DFT results

Q: What does r2SCAN+rVV10 give for amorphous Ge11Te89 (remark: a learned potential made the glass)?
A: The phonon entropy Sph (T = 300 K) is 6.11 k_B per atom and the zero-point energy (ZPE) is 17.2 meV per atom.

Q: What does r2SCAN meta-GGA give for a-Ni₀.₇₃Si₀.₂₇ (remark: a learned potential made the glass; some cells are partly ordered)?
A: The phonon entropy Sph (T = 300 K) is 3.27 k_B per atom and the zero-point energy (ZPE) is 42.5 meV per atom.

Task: estimate the r2SCAN meta-GGA result for a-Fe₀.₈₃P₀.₁₇ (remark: a learned potential made the glass; some cells are partly ordered).
Answer: phonon entropy Sph (T = 300 K) 3.39 k_B per atom and zero-point energy (ZPE) 39.7 meV per atom

Q: What does r2SCAN+rVV10 give for non-crystalline hafnium lanthanum oxynitride (La/(Hf+La) = 0.3, N/(N+O) = 0.31) (remark: a learned potential made the glass)?
A: The phonon entropy Sph (T = 300 K) is 2.73 k_B per atom and the zero-point energy (ZPE) is 61.8 meV per atom.